1. Cu3SiSe4 [I-42m]: r2SCAN meta-GGA ρ × λ (worst axis) 24.7 ×10⁻¹⁶ Ω m²
2. intermetallic Fe<sub>6</sub>CoPt [R-3m]: r2SCAN meta-GGA zz component of the Co electric-field-gradient tensor in its principal axis system 0.33 ×10²¹ V/m², Co-site field-gradient asymmetry parameter 0.00, magnitude of the Co quadrupole coupling constant 3.36 MHz, highest Co NQR frequency 0.721 MHz
3. ScH2Br [R-3m]: HSE06 hybrid DFT theoretical monolayer band gap 0.98 eV
4. cesium sodium neptunium chloride Cs<sub>3</sub>Na<sub>2</sub>NpCl<sub>9</sub> [P-3m1]: r2SCAN+rVV10 Na–Cl nearest-neighbor distance 2.60 angstrom, Np–Cl nearest-neighbor distance 2.60 angstrom, Cs–Cl nearest-neighbor distance 3.45 angstrom